DFT results

Task: estimate the r2SCAN meta-GGA result for the C-Bi pair (C_Ge–Bi_Ge) in diamond-cubic Ge.
Answer: energy of the lowest-lying structure found with net charge +1 and pair distance 4.01 Å, referenced to the closest pair 0.00 eV, energy of the lowest-lying structure found with net charge +1 and pair distance 4.71 Å, referenced to the closest pair 0.10 eV and energy of the lowest-lying structure found with net charge +1 and pair distance 5.68 Å, referenced to the closest pair 0.07 eV

Task: estimate the r2SCAN meta-GGA result for the Nb-Al pair (Nb_Sn–Al_Sn) in cassiterite (O2Sn).
Answer: energy of the lowest-lying structure found with net charge 0 and pair distance 4.76 Å, referenced to the closest pair 0.21 eV